First-principles data

| Compound | Space group | Functional | Result |
|---|---|---|---|
| TlHP<sub>2</sub>O<sub>7</sub> | P2<sub>1</sub>/c, no. 14 | DFT (r2SCAN) | shear modulus 23.8 GPa; Young's modulus 62.4 GPa; Poisson ratio 0.31; density 4.43 g/cm³; hydrostatic bulk modulus 53.1 GPa; universal anisotropy index 0.91 |
| CoF3 | Cmmm | r2SCAN+U | shear modulus 51 GPa; Young's modulus 133 GPa |
| CaCu<sub>3</sub>O<sub>4</sub> | Cmmm, no. 65 | r2SCAN+U+rVV10 | shear modulus 48 GPa; Young's modulus 127 GPa |
| LaNi<sub>4</sub>Zn | Cmmm, no. 65 | DFT (r2SCAN) | shear modulus 55.0 GPa; Young's modulus 145 GPa; Poisson ratio 0.32; density 8.39 g/cm³; hydrostatic bulk modulus 133 GPa; universal anisotropy index 0.48 |
| Sc<sub>4</sub>ZrP<sub>5</sub> | P6<sub>3</sub>/mmc, no. 194 | DFT (r2SCAN) | shear modulus 73 GPa; Young's modulus 179 GPa |
| AgCuSbS<sub>4</sub> | Imma, no. 74 | DFT (r2SCAN) | shear modulus 21.9 GPa; Young's modulus 59.2 GPa; Poisson ratio 0.35; density 4.82 g/cm³; hydrostatic bulk modulus 64.5 GPa; universal anisotropy index 1.4 |
| La<sub>2</sub>CdO<sub>2</sub> | I4/mmm, no. 139 | DFT (r2SCAN) | shear modulus 23 GPa; Young's modulus 59 GPa |
| Ca2Ru3CuGe4 | P-4m2 | DFT (r2SCAN) | shear modulus 47 GPa; Young's modulus 123 GPa |
| V<sub>4</sub>Mo<sub>3</sub>Ru | Pmmm, no. 47 | DFT (r2SCAN) | shear modulus 101 GPa; Young's modulus 267 GPa; Poisson ratio 0.32; density 8.76 g/cm³; hydrostatic bulk modulus 247 GPa; universal anisotropy index 0.54 |
| Ca<sub>2</sub>IrIn<sub>8</sub> | P4/mmm, no. 123 | DFT (r2SCAN) | shear modulus 32.6 GPa; Young's modulus 82.1 GPa; Poisson ratio 0.26; density 7.44 g/cm³; hydrostatic bulk modulus 56.7 GPa; universal anisotropy index 0.09 |
| Ba<sub>2</sub>AlRuO<sub>6</sub> | Fm-3m, no. 225 | DFT (r2SCAN) | shear modulus 104 GPa; Young's modulus 260 GPa; Poisson ratio 0.25; density 6.73 g/cm³; hydrostatic bulk modulus 175 GPa; universal anisotropy index 0.50 |
| Mn<sub>2</sub>TiAl | Fm-3m, no. 225 | DFT (r2SCAN) | shear modulus 66 GPa |